Computed values

According to r2SCAN+rVV10, orthorhombic LaRh(010)/hexagonal Tb(10-10) has a work of separation of 1.91 J/m², a shortest distance across of 2.67 Å and a contact potential of -0.76 eV.
According to r2SCAN+rVV10 with HSE06 band edges, Sb on Sn's site in AgCuZnSnSe4 (I-4) (in the growth that favours it most) has a formation energy with Fermi level in mid gap of 0.69 eV.
According to the study of doping limits (r2SCAN, against HSE06's band edges), BiRhSe (P213) has a n-type doping limit below the conduction-band bottom of -0.63 eV and a p-type doping limit above the valence-band top of -0.43 eV.
At the r2SCAN + spin-orbit coupling level, Ag3Mn3TiS8 (R-3m) shows an orbital moments (spins along c, Ag) of 0.008 μB, an orbital moments (spins along c, Ti) of -0.005 μB, an orbital moments (spins along a, Ag) of 0.012 μB and an orbital moments (spins along a, Ti) of -0.006 μB.
At the r2SCAN+rVV10 level, the phosphorene monolayer/RuO2(110) interface (remark: the sheet didn't stay whole) shows a unrelaxed work of separation of 1.87 J/m², a spacing of 1.57 Å, a work function of the contact of 5.46 eV and a change of vacuum level on adding the sheet of -1.09 eV.
According to DFT (r2SCAN), a nearest-neighbor H_{i}–H_{i} pair in C-type Sc2O3 has a metastable transition level above valence band (-1/-2) of 1.99 eV.
At the DFT (r2SCAN) level, CeSF (P4/nmm) shows a net magnetic moment of 0.33 μB per atom.
At the DFT (r2SCAN) level, MnFeOTe (P21/m) shows a nearest neighbours (Fe–O) of 1.91 Å, a nearest neighbours (Mn–O) of 2.01 Å and a nearest neighbours (Fe–Te) of 2.62 Å.